Computed values

Crystal & Symmetry & Functional & N(E) within ~0.2 eV of E_F [states/eV per atom] & Electron spin polarization in an energy window around E_F [%] & Largest atomic spin magnetic moment [μ_B] \\
\hline
LaCoSnN & No. 129 & PBEsol & 0.775 & -33.39 & 0.294 \\